Simulation summary

Crystal; Symmetry; Functional; Result
tetragonal ScZrInGa; P4mm; TPSS; unit cell volume (Z = 1) 80.24 Å³
tetragonal MgBeSi2P4; I-4; r2SCAN meta-GGA; "unit cell volume 300.2 Å³; number of formula units Z 2"
WPt4Cu3; I4/mmm; r2SCAN meta-GGA; "unit cell volume 224.2 Å³; number of atoms in the cell 16; volume per atom 14.01 Å³"
UFe2In; Fm-3m; MACE-MPA-0 (machine-learned potential); unit cell volume (16 atoms) 271.0 Å³
cubic Li3TeH; Pm-3m; DFT (PBEsol); unit cell volume (Z = 1) 71.33 Å³
cubic Mg3CdN; Pm-3m; SevenNet-0 (machine-learned potential); "unit cell volume 85.93 Å³; number of atoms in the cell 5"
orthorhombic cobalt monophosphide; Pnma; HSE06+D3; unit cell volume (8 atoms) 85.12 Å³
NaBa3Ta2O9; P-3m1; MACE-MPA-0 (machine-learned potential); "unit cell volume 226.4 Å³; number of formula units Z 1"
LuGeBi; Cmcm; r2SCAN-L; unit cell volume (Z = 4) 296.0 Å³
monoclinic Hg3Zn3Se2S2Te2; Cm; r2SCAN+D3(BJ); unit cell volume (Z = 2) 631.1 Å³
hexagonal KCo2Zn9; P6/mmm; optB88-vdW; "unit cell volume 213.7 Å³; number of atoms in the cell 12"
NbNi2In; Fm-3m; PET-OMat-S (machine-learned potential); "unit cell volume 237.1 Å³; number of formula units Z 4"